Within r2SCAN, BiCaF$_6$ (R$\bar{3}$, rhombohedral) is found to have an rms vibrational amplitude of calcium along a single axis at T = 0 K of 0.052 Å, an rms vibrational amplitude of bismuth along a single axis at T = 0 K of 0.037 Å and an rms vibrational amplitude of fluorine along a single axis at T = 0 K of 0.079 Å.
monoclinic CuNb$_2$O$_6$ (P2$_1$/c, monoclinic) was studied in r2SCAN, where its rms vibrational amplitude of copper along a single axis at T = 0 K equals 0.042 Å, its rms vibrational amplitude of niobium along a single axis at T = 0 K equals 0.033 Å and its rms vibrational amplitude of oxygen along a single axis at T = 0 K equals 0.055 Å.
Within r2SCAN, Ti3TaN4 (Pm-3m) is found to have an rms vibrational amplitude of titanium along a single axis at T = 0 K of 0.042 Å, an rms vibrational amplitude of tantalum along a single axis at T = 0 K of 0.028 Å and an rms vibrational amplitude of nitrogen along a single axis at T = 0 K of 0.050 Å.
Within r2SCAN+U, CaCrP2O7 (P-1) is found to have an rms vibrational amplitude of calcium along a single axis at T = 0 K of 0.052 Å, an rms vibrational amplitude of chromium along a single axis at T = 0 K of 0.043 Å, an rms vibrational amplitude of phosphorus along a single axis at T = 0 K of 0.041 Å and an rms vibrational amplitude of oxygen along a single axis at T = 0 K of 0.059 Å.
Within r2SCAN, CaP$_2$SrZn (Cmc2$_1$, orthorhombic) is found to have an rms vibrational amplitude of strontium along a single axis at T = 0 K of 0.045 Å, an rms vibrational amplitude of calcium along a single axis at T = 0 K of 0.050 Å, an rms vibrational amplitude of zinc along a single axis at T = 0 K of 0.048 Å and an rms vibrational amplitude of phosphorus along a single axis at T = 0 K of 0.051 Å.
Sc$_2$Te$_3$ (Immm, orthorhombic) was studied in r2SCAN+rVV10, where its rms vibrational amplitude of scandium along a single axis at T = 0 K equals 0.050 Å and its rms vibrational amplitude of tellurium along a single axis at T = 0 K equals 0.041 Å.
Within r2SCAN, FeZrTe (F-43m) is found to have an rms vibrational amplitude of iron along a single axis at T = 0 K of 0.038 Å, an rms vibrational amplitude of zirconium along a single axis at T = 0 K of 0.034 Å and an rms vibrational amplitude of tellurium along a single axis at T = 0 K of 0.031 Å.
Within r2SCAN, CaN$_4$SrTi$_2$ (P4mm, tetragonal) is found to have an rms vibrational amplitude of strontium along a single axis at T = 0 K of 0.039 Å, an rms vibrational amplitude of calcium along a single axis at T = 0 K of 0.054 Å, an rms vibrational amplitude of titanium along a single axis at T = 0 K of 0.036 Å and an rms vibrational amplitude of nitrogen along a single axis at T = 0 K of 0.060 Å.
Ag$_7$F$_{12}$Sc (R$\bar{3}$, rhombohedral) was studied in r2SCAN, where its rms vibrational amplitude of silver along a single axis at T = 0 K equals 0.048 Å, its rms vibrational amplitude of scandium along a single axis at T = 0 K equals 0.047 Å and its rms vibrational amplitude of fluorine along a single axis at T = 0 K equals 0.079 Å.
Within r2SCAN, AlCrGd$_3$S$_7$ (P1, triclinic) is found to have an rms vibrational amplitude of gadolinium along a single axis at T = 0 K of 0.037 Å, an rms vibrational amplitude of aluminum along a single axis at T = 0 K of 0.050 Å, an rms vibrational amplitude of chromium along a single axis at T = 0 K of 0.047 Å and an rms vibrational amplitude of sulfur along a single axis at T = 0 K of 0.051 Å.